At the vdW-DF-cx level, WCrO6 (tungsten chromium oxide) (Imma, #74) shows a volume of the conventional unit cell of 456.6 Å³ and a number of atoms in the cell of 32.

According to HSE06+D3, AlGa7S3Se5 (P3m1, #156) has a volume of the conventional unit cell (16 atoms) of 383.5 Å³.

According to DFT-PBEsol, SrAg2GaGe (strontium silver gallium germanide) (Imm2, #44) has a volume of the unit cell (10 atoms) of 211.4 Å³ and a volume per atom of 21.14 Å³.

According to r2SCAN+rVV10, C10H18MnN2O8 (P21/c) has a unit-cell volume (78 atoms) of 726.2 Å³ and a volume per atom of 9.310 Å³.

According to SevenNet-l3i5 (machine-learned potential), HgBa2MnO4 (mercury barium manganese oxide) (P4/mmm, #123) has a cell volume V (8 atoms) of 148.6 Å³ and a volume per atom of 18.57 Å³.

According to DFT-HSE06, AsIr4Sb3Te4 (P1, #1) has a cell volume V (12 atoms) of 255.9 Å³ and a volume per atom of 21.33 Å³.

According to PET-OMat-S (machine-learned potential), BaPt2P (barium platinum phosphide) (I41/amd, #141) has a volume of the conventional unit cell (16 atoms) of 430.8 Å³.

At the LAK level, Ti3Nb2N5 (titanium niobium nitride) (R-3m, #166) shows a cell volume V (hexagonal axes) of 308.3 Å³ and a number of formula units Z of 3.

At the DFT-r2SCAN level, Mg2ZnO3 (magnesium zinc oxide) (Immm, #71) shows a unit cell volume (Z = 2) of 113.3 Å³ and a volume per atom of 9.440 Å³.

At the r2SCAN+D3 level, ISbTe (C2/m, #12) shows a volume of the unit cell (Z = 4) of 430.1 Å³.

At the PBE+D4 level, As5GaIn6P2 (R3m, #160) shows a unit cell volume (hexagonal axes) of 1137 Å³, a number of atoms in the cell of 42 and a volume per atom of 27.07 Å³.

According to MACE-MPA-0 (machine-learned potential), Sc2In2AlN5 (scandium indium aluminum nitride) (C2/m, #12) has a unit cell volume of 231.0 Å³ and a number of atoms in the cell of 20.

According to DFT-r2SCAN, Co2Hf3Mg2Ni4Sb6Ti (P3m1, #156) has a unit cell volume (18 atoms) of 326.9 Å³.

According to DFT-PBEsol, the Ca-Zn-Ag-Ga compound CaZnAgGa (F-43m, #216) has a unit cell volume (Z = 4) of 299.5 Å³.

At the DFT-PBEsol level, Zn2Mo3O8 (zinc molybdenum oxide) (P63mc, #186) shows a volume of the unit cell of 283.7 Å³, a number of formula units Z of 2 and a volume per atom of 10.91 Å³.

At the DFT-r2SCAN level, ScNi2Si2 (I4/mmm) shows a conventional cell volume of 137.1 Å³ and a number of atoms in the cell of 10.

At the SevenNet-0 (machine-learned potential) level, BaAl2HfO6 (barium aluminum hafnium oxide) (Imm2, #44) shows a volume of the conventional unit cell of 223.5 Å³, a number of formula units Z of 2 and a volume per atom of 11.18 Å³.

At the DFT (LDA) level, GeLi2SSe2 (Cmc21, #36) shows a unit-cell volume of 515.8 Å³ and a number of formula units Z of 4.

According to SevenNet-0 (machine-learned potential), CaO6Sb2 (Fm-3m, #225) has a cell volume (36 atoms) of 489.5 Å³.

At the DFT-r2SCAN level, PbF4 (lead fluoride) (P62, #171) shows a unit-cell volume (15 atoms) of 189.5 Å³.

At the PET-OMAD-S (machine-learned potential) level, Zr2PtPdAlGa (Amm2) shows a cell volume V (12 atoms) of 200.8 Å³.

According to r2SCAN+rVV10, NbS2 (niobium sulfide) (C2/m, #12) has a volume of the unit cell (24 atoms) of 467.3 Å³.

At the SevenNet-0 (machine-learned potential) level, Ag4O4S4SbY3 (I4mm, #107) shows a unit-cell volume (Z = 2) of 553.3 Å³.

According to WC, Na3LuCl6 (sodium lutetium chloride) (R3, #146) has a unit cell volume (hexagonal axes) of 774.1 Å³ and a number of formula units Z of 3.